Simulation summary

Crystal; Symmetry; Functional; Modulus of elasticity in shear [GPa]; Young's modulus (Y) [GPa]
Li6BeO4; Pmmn; r2SCAN; 70; 167
Fe3Al2; I4_1/amd; r2SCAN; 56; 148